Calculated properties

crystal & symmetry & method & remark & net moment per formula unit [μB] \\
\hline
(H3O)Ge2H2Br & P3m1 & r2SCAN+rVV10 & - & 0.00 \\
L10 TiGa & P4/mmm & DFT (LDA) & - & 0.00 \\
P4O9 & R-3m & r2SCAN+D4 & - & 0.00 \\
SnCs2Te4 & Pnma & r2SCAN+rVV10 & - & 0.00 \\
Zr5HfN4 & C2/m & DFT-r2SCAN & - & 0.00 \\
Zn2Sn2As3P & C2 & r2SCAN+rVV10 & - & 0.00 \\
SiTe & R3m & r2SCAN+rVV10 & - & 0.00 \\
rutile MnF2 & - & B3LYP & in its own antiferromagnetic order & 0.00 \\
ReSr2BaO6 & I4/m & DFT-r2SCAN & another spin order may be lower & 1.0 \\
SnPbTeSe & R3m & DFT-r2SCAN & - & 0.00 \\
Rb2As3 & Fmmm & DFT-r2SCAN & - & 0.00 \\
NaBaTa2O6 & P63/mmc & DFT-r2SCAN & - & 0.00 \\
Cu8Co & I4/mmm & r2SCAN+rVV10 & other calculations of this phase find no net moment & 1.82 \\
BaNiC & P21/m & DFT-r2SCAN & the magnetic order is undecided & 0.14 \\
Li4Sn3V5O16 & P1 & r2SCAN+U & - & 9.00 \\
Al2GaNi4Si & P4/mmm & DFT-r2SCAN & - & 0.00 \\
Fe4IrCuGe2 & P-4m2 & HISS & another spin order may be lower & 12.50 \\
CoRuAcO6 & P312 & DFT-r2SCAN & - & 2.00 \\
Al3AgAs2Te2 & P-4m2 & DFT-HSE06 & - & 0.00 \\
Ba4AuI2Br & P2/m & r2SCAN+rVV10 & - & 0.00 \\
NpMgAc2S6 & P21/c & r2SCAN+rVV10 & - & 3.0 \\
BiRa4AsO & P4/nmm & DFT-r2SCAN & - & 0.00 \\
MoGaLaO6 & Pna21 & DFT-r2SCAN & - & 0.00 \\
Sc6Ru7Al16 & Fm-3m & DFT-PBEsol & - & 0.00 \\
Sc2LuN3 & Immm & DFT-HSE06 & - & 0.00 \\
D88 Ti5Si3 & - & AM05 & - & 0.00 \\
Ni2RuGd2B6 & Cmmm & PBE+U & another spin order may be lower & 14.10 \\
GeSiAs2 & Pm & DFT-r2SCAN & - & 0.00 \\
RuLa3 & Pnma & DFT-PBE & - & 0.00 \\
MnAuCaSi2 & I-4m2 & PBEsol+SOC & another spin order may be lower & 3.47 \\
IrAuO4 & R-3 & DFT-r2SCAN & - & 1.10 \\
Ni2CoSi & Fm-3m & DFT-PBE & another spin order may be lower & 1.20 \\